First-principles data

SrNiRu₂O₈ (C2/m, #12) / r2SCAN+U / electron density of states mass 3.9 m_e / effective density of conduction states at 300 K 1.9e+20 per cm³ / distance to the next conduction band of its spin 0.05 eV / hole mass 5.7 m_e / hole density of states mass 5.6 m_e / effective density of valence states at 300 K 3.3e+20 per cm³
Rb₂PbHg₂Se₄ (C2/m, #12) / r2SCAN+rVV10 / electron density of states mass 0.50 m_e / effective density of conduction states at 300 K 8.8e+18 per cm³ / distance to the next conduction band 0.33 eV / hole mass 1.0 m_e / hole density of states mass 3.5 m_e / effective density of valence states at 300 K 1.6e+20 per cm³
K₂PuSbS₄ (P2/m, #10) / r2SCAN+rVV10 / electron density of states mass 9.1 m_e / effective density of conduction states at 300 K 6.9e+20 per cm³ / distance to the next conduction band of its spin 0.16 eV / hole mass 5.1 m_e / hole density of states mass 12 m_e / effective density of valence states at 300 K 1e+21 per cm³
LiNdGeO4 (Pbcn) / DFT (r2SCAN) / electron density of states mass 0.48 m_e / effective density of conduction states at 300 K 8.3e+18 per cm³ / distance to the next conduction band 0.41 eV / hole mass 3.7 m_e / hole density of states mass 4.3 m_e / effective density of valence states at 300 K 2.3e+20 per cm³
MnZrSnO₆ (P4₂nm, #102) / r2SCAN+U / electron density of states mass 1.2 m_e / effective density of conduction states at 300 K 3.3e+19 per cm³ / distance to the next conduction band of its spin 0.07 eV / hole mass 1.9 m_e / hole density of states mass 1.8 m_e / effective density of valence states at 300 K 6.2e+19 per cm³
K₂PbSnTe₄ (I4̄2m, #121) / r2SCAN+rVV10 / electron density of states mass 0.64 m_e / effective density of conduction states at 300 K 1.3e+19 per cm³ / distance to the next conduction band 1.01 eV / hole mass 0.50 m_e / hole density of states mass 1.1 m_e / effective density of valence states at 300 K 2.7e+19 per cm³
Mg₂(OH)₃Cl (Pnma, #62) / DFT (r2SCAN) / electron density of states mass 0.43 m_e / effective density of conduction states at 300 K 7.2e+18 per cm³ / distance to the next conduction band 1.85 eV / hole mass 5.6 m_e / hole density of states mass 11 m_e / effective density of valence states at 300 K 9.1e+20 per cm³
CsFeMo₂O₈ (P3̄m1, #164) / r2SCAN+U / electron density of states mass 6.3 m_e / effective density of conduction states at 300 K 4e+20 per cm³ / distance to the next conduction band of its spin 0.09 eV / hole mass 6.2 m_e / hole density of states mass 8.8 m_e / effective density of valence states at 300 K 6.6e+20 per cm³
LiAgC₂ (P6̄m2, #187) / DFT (r2SCAN) / electron density of states mass 0.80 m_e / effective density of conduction states at 300 K 1.8e+19 per cm³ / distance to the next conduction band 3.20 eV / hole mass 1.3 m_e / hole density of states mass 2.1 m_e / effective density of valence states at 300 K 7.9e+19 per cm³
LiY₂IrO₆ (P2₁/c, #14) / DFT (r2SCAN) / electron density of states mass 4.9 m_e / effective density of conduction states at 300 K 2.7e+20 per cm³ / distance to the next conduction band of its spin 0.00 eV / hole mass 8.0 m_e / hole density of states mass 9.7 m_e / effective density of valence states at 300 K 7.6e+20 per cm³
Cs₂AgF₃ (C2/c, #15) / DFT (r2SCAN) / electron density of states mass 0.66 m_e / effective density of conduction states at 300 K 1.3e+19 per cm³ / distance to the next conduction band 1.77 eV / hole mass 21 m_e / hole density of states mass 17 m_e / effective density of valence states at 300 K 1.8e+21 per cm³
C₁₅H₁₅BrN₂O₃ (P1̄, #2) / r2SCAN+rVV10 / electron density of states mass 6.1 m_e / effective density of conduction states at 300 K 3.8e+20 per cm³ / distance to the next conduction band 0.04 eV / hole mass 15 m_e / hole density of states mass 10 m_e / effective density of valence states at 300 K 8.1e+20 per cm³
cubic perovskite rubidium calcium hydride / DFT (r2SCAN) / electron density of states mass 1.1 m_e / effective density of conduction states at 300 K 2.9e+19 per cm³ / distance to the next conduction band 1.81 eV / hole mass 2.6 m_e / hole density of states mass 8.8 m_e / effective density of valence states at 300 K 6.6e+20 per cm³
RaIrF₆ (R3̄m, #166) / DFT (r2SCAN) / electron density of states mass 9.2 m_e / effective density of conduction states at 300 K 7e+20 per cm³ / distance to the next conduction band of its spin 2.76 eV / distance to the conduction bottom of the other spin 2.52 eV / hole mass 14 m_e / hole density of states mass 8.5 m_e
C₈H₅LiO₄ (P2₁/c, #14) / r2SCAN+rVV10 / electron density of states mass 7.1 m_e / effective density of conduction states at 300 K 4.7e+20 per cm³ / distance to the next conduction band 0.00 eV / hole mass 2.5 m_e / hole density of states mass 4.8 m_e / effective density of valence states at 300 K 2.6e+20 per cm³
ordered Rb₀.₅K₀.₅I (R3̄m, #166) / r2SCAN+rVV10 / electron density of states mass 0.34 m_e / effective density of conduction states at 300 K 4.9e+18 per cm³ / distance to the next conduction band 1.40 eV / hole mass 2.4 m_e / hole density of states mass 4.3 m_e / effective density of valence states at 300 K 2.2e+20 per cm³